formula; space group; method; result
orthorhombic La2InGa3Al4; #38; MACE-MPA-0 (machine-learned potential); "unit cell volume 428.2 Å³; number of formula units Z 2"
rhombohedral SrZrN2; #166; HSE; "unit cell volume (hexagonal axes) 173.0 Å³; number of formula units Z 3"
hexagonal KMgP; #187; r²SCAN; "unit cell volume 84.24 Å³; number of formula units Z 1"
MoGeSi; I4mm; GGA-PBEsol; "unit cell volume 86.13 Å³; number of atoms in the cell 6; volume per atom 14.36 Å³"
tetragonal TlNi2S2; #139; GGA-PBEsol; "unit cell volume 173.2 Å³; number of atoms in the cell 10"
MnPd2Ag; P4/mmm; r²SCAN; "unit cell volume 61.80 Å³; number of atoms in the cell 4; volume per atom 15.45 Å³"
hexagonal LiY3SiS7; #173; r²SCAN; unit cell volume (24 atoms) 479.8 Å³
cubic tin(II) oxide; #225; PET-OMat-S (machine-learned potential); unit cell volume (8 atoms) 134.2 Å³
rhombohedral ordered Al0.2Ga0.8P0.8Sb0.2; #160; PET-MAD-S 1.6 (machine-learned potential); unit cell volume (hexagonal axes, 30 atoms) 655.2 Å³
rhombohedral perovskite potassium metaniobate; -; GGA-PBE; "unit cell volume (hexagonal axes, 15 atoms) 201.1 Å³; volume per atom 13.41 Å³"
CuCrTaO6; P42nm; r²SCAN+U; "unit cell volume 185.2 Å³; number of formula units Z 2; volume per atom 10.29 Å³"
orthorhombic Al3PSb2; #44; GGA-PBEsol; "unit cell volume 310.9 Å³; number of atoms in the cell 12"
cubic Rb3TcH6; #225; r²SCAN; "unit cell volume (Z = 4) 701.9 Å³; volume per atom 17.55 Å³"
orthorhombic ZrTiCr2Ge2; #26; r²SCAN; "unit cell volume 195.2 Å³; number of formula units Z 2; volume per atom 16.27 Å³"
tetragonal RbFeTe2; #140; GGA-PBE; "unit cell volume 538.7 Å³; number of atoms in the cell 16"
Au4Ag2Bi3; C2/m; PET-OMAD-S (machine-learned potential); "unit cell volume 385.1 Å³; number of atoms in the cell 18"
InAlSb2; I-42d; r²SCAN; "unit cell volume 514.9 Å³; number of atoms in the cell 16"
monoclinic ordered Mg0.5Hg0.5SnTe2; #10; PET-OMat-S (machine-learned potential); "unit cell volume 243.5 Å³; number of atoms in the cell 8"
rhombohedral BaYbB2O6; #148; GGA-PBEsol; "unit cell volume (hexagonal axes) 411.9 Å³; number of formula units Z 3"
Ta2MoSi2; P4/mbm; HSE; "unit cell volume 151.1 Å³; number of formula units Z 2; volume per atom 15.11 Å³"
Ni3NCl3; Pm-3m; PET-OMat-S (machine-learned potential); "unit cell volume 96.73 Å³; number of formula units Z 1; volume per atom 13.82 Å³"
orthorhombic CaMg2S3; #71; GGA-PBEsol; "unit cell volume (Z = 2) 229.2 Å³; volume per atom 19.10 Å³"
Hf6CNO; P312; PET-OMAD-S (machine-learned potential); "unit cell volume 136.5 Å³; number of atoms in the cell 9; volume per atom 15.16 Å³"
ZnNi3O4; Pm-3m; HSE; unit cell volume (8 atoms) 74.08 Å³
triclinic Sr3SnNb8O24; #2; r²SCAN; "unit cell volume 956.9 Å³; number of formula units Z 2"
monoclinic VSiC2; #6; PET-OMat-S (machine-learned potential); "unit cell volume 222.4 Å³; number of atoms in the cell 20; volume per atom 11.12 Å³"
K4Na2PAs; P-6m2; r²SCAN+SOC; "unit cell volume (8 atoms) 250.2 Å³; volume per atom 31.27 Å³"
tetragonal MgHfGa2; #123; r²SCAN; unit cell volume (4 atoms) 69.60 Å³
rhombohedral Zr3NbC4; #166; GGA-PBE; unit cell volume (hexagonal axes, Z = 3) 301.6 Å³
tetragonal Rb2Mg2H4ClF; #139; r²SCAN+SOC; "unit cell volume 321.9 Å³; number of formula units Z 2"
orthorhombic barium iodate; #60; r²SCAN+rVV10; "unit cell volume 589.0 Å³; number of atoms in the cell 36"
tetragonal Ti3Ru4; #139; r²SCAN; unit cell volume (Z = 2) 204.4 Å³